Calculations on monoclinic MgZn$_2$CdTe$_4$ (space group Pm, No. 6) with WC yield a unit cell volume of 251.1 Å³ and a number of formula units Z of 1.